{"compound": "elpasolite CLLC", "method": "SevenNet-0 (machine-learned potential)", "volume of the unit cell [Å³]": 1277, "number of atoms in the cell": 40}
{"compound": "InAl3P3As", "space_group": "P3m1", "method": "HISS", "volume of the conventional unit cell [Å³]": 176.5, "number of atoms in the cell": 8, "volume per atom [Å³]": 22.07}
{"compound": "γ-Ca2SiO4", "space_group": "Pnma", "method": "rigid-ion Morse (force field)", "volume of the unit cell (28 atoms) [Å³]": 387.9}
{"compound": "TaWC2", "space_group": "C2/m", "method": "PBEsol", "unit-cell volume (24 atoms) [Å³]": 254.8}
{"compound": "Pd2PtCo3O6", "space_group": "C2/m", "method": "PBEsol", "unit cell volume [Å³]": 241.8, "number of atoms in the cell": 24, "volume per atom [Å³]": 10.08}
{"compound": "Au4Sn5", "space_group": "I4/m", "method": "PBEsol", "unit cell volume [Å³]": 444.6, "number of formula units Z": 2}
{"compound": "Hf2Au", "space_group": "I4/mmm", "method": "PBEsol", "volume of the conventional unit cell (Z = 2) [Å³]": 119.0, "volume per atom [Å³]": 19.83}
{"compound": "bcc argon", "method": "r2SCAN+D3(BJ)", "remark": "doubtful: two programs disagree under rVV10", "conventional cell volume (2 atoms) [Å³]": 76.16}